Computed values

formula & symmetry & case & theory & remark & result \\
\hline
tetragonal AuPd$_3$ & I4/mmm, no. 139 & - & DFT-r2SCAN & - & density of states within about 0.2 eV of the Fermi energy 1.522 states/eV per atom; average Fermi velocity 2.427 10⁵ m/s; Drude plasma energy ħω_p averaged over directions 5.178 eV; unscreened plasma energy in the basal plane 5.395 eV; Drude plasma frequency for light polarized along c 4.714 eV; direction-averaged resistivity scaling figure of merit (ρ$_{0λ}$) 7.980 10⁻¹⁶ Ω m² \\
cubic Cs$_2$F$_6$KNi & Fm$\bar{3}$m, no. 225 & - & WC & - & density of states within about 0.2 eV of the Fermi energy 0.536 states/eV per atom; spin polarization ratio near the Fermi energy 99.91 %; largest local spin magnetic moment μ$_{spin}$ 0.811 μB \\
orthorhombic Cu$_3$InMg$_2$ & Cmmm, no. 65 & - & DFT-HSE06 & - & density of states within about 0.2 eV of the Fermi energy 0.171 states/eV per atom \\
monoclinic ordered Hf$_{0.5}$Zr$_{0.5}$SeTe & Pm, no. 6 & - & DFT (LDA) & - & density of states within about 0.2 eV of the Fermi energy 0.235 states/eV per atom \\
orthorhombic HfMo$_2$Si$_6$ & C222, no. 21 & - & DFT-r2SCAN & doubtful: the average over energy may be far from the value at the Fermi level itself, and can even change the other way & density of states within about 0.2 eV of the Fermi energy 0.232 states/eV per atom \\
orthorhombic IrV & - & -1.5% uniaxial strain along [100], other dimensions held & revTPSS & doubtful: the average over energy may be far from the value at the Fermi level itself, and can even change the other way & density of states within about 0.2 eV of the Fermi energy 0.583 states/eV per atom \\
monoclinic Pt$_2$S$_6$V & C2/m, no. 12 & on the lattice of SnPt2S6 & DFT (LDA) & - & density of states within about 0.2 eV of the Fermi energy 0.510 states/eV per atom; spin polarization ratio near the Fermi energy 87.45 %; largest local spin magnetic moment μ$_{spin}$ 1.102 μB \\
L12 Rh$_3$Ti(111) slab & - & 8.8 Å film & DFT-PBEsol & - & density of states within about 0.2 eV of the Fermi energy 1.007 states/eV per atom \\